Computed values

At the r2SCAN meta-GGA level, B2Rh5Sc2Ti (P4/mbm) shows a Bader volume averaged over Sc sites of 9.8 Å³, a Bader volume averaged over Ti sites of 9.4 Å³, a Bader volume averaged over Rh sites of 17.9 Å³ and a Bader volume averaged over B sites of 7.7 Å³.
At the r2SCAN meta-GGA level, Ni3PdY4 (Pmm2) shows a Bader volume averaged over Y sites of 16.7 Å³, a Bader volume averaged over Ni sites of 23.6 Å³ and a Bader volume averaged over Pd sites of 27.5 Å³.
At the r²SCAN+rVV10 level, K3Sc2Se6V (C2/m) shows a Bader volume averaged over K sites of 20.6 Å³, a Bader volume averaged over Sc sites of 10.8 Å³, a Bader volume averaged over V sites of 11.2 Å³ and a Bader volume averaged over Se sites of 34.1 Å³.
According to r2SCAN meta-GGA, Sr5Pt2Ag (I4/mcm) has a Bader volume averaged over Sr sites of 24.2 Å³, a Bader volume averaged over Pt sites of 39.7 Å³ and a Bader volume averaged over Ag sites of 56.7 Å³.
At the r2SCAN meta-GGA level, C2ScSn2Ti3 (P3m1) shows a Bader volume averaged over Sc sites of 10.7 Å³, a Bader volume averaged over Ti sites of 10.0 Å³, a Bader volume averaged over Sn sites of 27.4 Å³ and a Bader volume averaged over C sites of 14.7 Å³.
According to r²SCAN+rVV10, CrK3Np3S8 (R-3m) has a Bader volume averaged over K sites of 21.3 Å³, a Bader volume averaged over Cr sites of 10.8 Å³, a Bader volume averaged over Np sites of 20.2 Å³ and a Bader volume averaged over S sites of 31.5 Å³.
At the r²SCAN+rVV10 level, AsPTe2Y4 (P2/m) shows a Bader volume averaged over Y sites of 16.1 Å³, a Bader volume averaged over As sites of 33.6 Å³, a Bader volume averaged over P sites of 32.0 Å³ and a Bader volume averaged over Te sites of 39.6 Å³.
According to r2SCAN meta-GGA, AlCa2Ge4Pt3 (P-4m2) has a Bader volume averaged over Ca sites of 13.6 Å³, a Bader volume averaged over Pt sites of 25.3 Å³, a Bader volume averaged over Al sites of 8.9 Å³ and a Bader volume averaged over Ge sites of 19.0 Å³.